HSE06 predicts that the ThSi2-type YSi2(110) surface (5.5 Å film) has a calculated bandgap energy of 0.00 eV. In the lab, bulk YSi2 (phase not stated) shows a band gap of 0 eV (metallic, no gap).
SCAN+rVV10 predicts that the KNaCdSnS4(100) surface (space group I-4) (17.4 Å film) has a calculated bandgap energy of 2.26 eV.
r²SCAN+D4 predicts that Pt3Se4 (space group R-3m) has a four-phonon scattering rate of heat-carrying phonons normalized to their total rate at 300 K (Boltzmann equation, r2SCAN functional) of 5.0 % and a r2SCAN BTE mean free path Λ_50 at 50% thermal conductivity accumulation at 300 K of 72.3 nm.
r²SCAN with HSE06 band edges gives interstitial oxygen (O_i) in Y6SeO12 (space group R-3) (in equilibrium with the phases into which the crystal would decompose) a formation energy (E_F = E_g/2) of 2.17 eV.
SevenNet-l3i5 (machine-learned potential) gives Lu2Al2GaN5 (space group R-3m) a lowest optical-branch frequency at the BZ center (negative for an imaginary mode) of 59.25 1/cm.
r²SCAN+rVV10 gives ordered Rb2Te0.8S0.2 (space group I4/m) a Rb–S nearest-neighbor distance of 3.43 angstrom and a Rb–Te nearest-neighbor distance of 3.63 angstrom.
r²SCAN+U+rVV10 gives gamma-FeO(OH) (space group Cmc2_1) a B/G of 1.96, a v_l of 6.50 km s⁻¹, a v_t of 3.58 km s⁻¹, a Debye sound velocity v_D of 3.99 km s⁻¹, a T_Debye of 567 K and a κ_ph,min of 1.7 W/m·K.
r2SCAN gives LaMgAgAl (space group F-43m) a color coordinate L* of 81, a CIE 1976 a* coordinate of 0.00, a CIELAB b* of -1 and a CIELAB chroma C* of 1.